{"compound": "Ca₂V₂O₇(O₂)", "space_group": "C2/c, monoclinic", "method": "r²SCAN", "percent change of axes for 1 percent of volume (a)": 0.44, "percent change of axes for 1 percent of volume (b)": 0.15, "percent change of axes for 1 percent of volume (c)": 0.55}
{"compound": "Bi₃AsTe₃S₃", "space_group": "R3m, rhombohedral", "method": "r2SCAN+rVV10", "percent change of axes for 1 percent of volume (a)": 0.14, "percent change of axes for 1 percent of volume (c)": 0.71}
{"compound": "mullite-type Bi₂Fe₂Ga₂O₉", "method": "r2SCAN+U", "percent change of axes for 1 percent of volume (a)": 0.45, "percent change of axes for 1 percent of volume (b)": 0.30, "percent change of axes for 1 percent of volume (c)": 0.26}
{"compound": "ZnMoN₂", "space_group": "P6₃mc, hexagonal", "method": "r²SCAN", "percent change of axes for 1 percent of volume (a)": 0.37, "percent change of axes for 1 percent of volume (c)": 0.25}
{"compound": "anti-CdI2-type Ti₂O", "space_group": "P-3m1, trigonal", "method": "r²SCAN", "percent change of axes for 1 percent of volume (a)": 0.35, "percent change of axes for 1 percent of volume (c)": 0.30}
{"compound": "Ba3BiN", "space_group": "P63/mmc", "method": "r2SCAN+rVV10", "percent change of axes for 1 percent of volume (a)": 0.36, "percent change of axes for 1 percent of volume (c)": 0.28}
{"compound": "MoN", "space_group": "Pnma", "method": "r²SCAN", "percent change of axes for 1 percent of volume (a)": 0.20, "percent change of axes for 1 percent of volume (b)": 0.36, "percent change of axes for 1 percent of volume (c)": 0.43}
{"compound": "BaMg₂P₂", "space_group": "P-3m1, trigonal", "method": "r2SCAN+rVV10", "percent change of axes for 1 percent of volume (a)": 0.34, "percent change of axes for 1 percent of volume (c)": 0.31}
{"compound": "wurtzite CdTe", "method": "r2SCAN+rVV10", "percent change of axes for 1 percent of volume (a)": 0.35, "percent change of axes for 1 percent of volume (c)": 0.30}
{"compound": "BaRuIrO₆", "space_group": "P312, trigonal", "method": "r²SCAN", "percent change of axes for 1 percent of volume (a)": 0.14, "percent change of axes for 1 percent of volume (c)": 0.73}
{"compound": "In2Se2S", "space_group": "I41md", "method": "r2SCAN+rVV10", "percent change of axes for 1 percent of volume (a)": 0.27, "percent change of axes for 1 percent of volume (c)": 0.45}
{"compound": "MnCo₄Al₅", "space_group": "P4/mmm, tetragonal", "method": "r²SCAN", "percent change of axes for 1 percent of volume (a)": 0.35, "percent change of axes for 1 percent of volume (c)": 0.31}